formula & space group & system & lab value & theory & remark & result \\
\hline
HfSn2S5Se & Cm & - & - & rev-vdW-DF2 & - & atomic volume 23.5 Å³ per atom \\
Ag2AuIn5Bi & Ima2 & - & - & DFT-r2SCAN & - & atomic volume 23.2 Å³ per atom \\
CaCu2Sb2 & P-3m1 & - & - & PET-OMat-S (machine-learned potential) & without LO-TO splitting & maximum zone-center phonon frequency (no LO-TO splitting) 195 cm⁻¹ \\
perovskite KMgF3 & Pm-3m & - & Poisson's ratio 0.234 (perovskite, single crystal, 298 K, Hill average of single-crystal constants, ultrasonic pulse), longitudinal speed of sound 6.669 km/s (perovskite, single crystal, 293 K, Hill average of single-crystal constants, ultrasonic pulse), transverse speed of sound 3.938 km/s (cubic perovskite, 298 K, Hill average of single-crystal elastic constants, ultrasonic pulse), Debye temperature 556.5 K (perovskite, single crystal, 293 K, from elastic constants, from Hill average velocities, ultrasonic pulse) & DFT-PBEsol & - & Poisson's ratio (Hill) 0.236; isotropic aggregate V_P 6.624 km/s; transverse acoustic velocity v_T in polycrystalline form 3.895 km/s; Debye temperature Θ_D from the average sound velocity 551.6 K \\
rhombohedral CsGeCl3 & R3m & on the lattice of CsGeBr3 & - & GW (G0W0@PBE) & - & calculated direct gap E_g,dir 3.800 eV \\
Fe3Ni3AsP2 & Pm & - & - & MACE-MPA-0 (machine-learned potential) & - & lowest ω_opt(Γ) (< 0 if imaginary) 81.56 cm⁻¹ \\
BaSn(BO3)2 & R-3 & - & - & DFT-r2SCAN & - & E_form -2.61 eV/atom \\
Mo & - & (110) facet, t_film = 4.5 Å & - & PW91 & - & electronic DOS in a window of about ±0.2 eV centered on the Fermi energy 1.040 states/eV per atom \\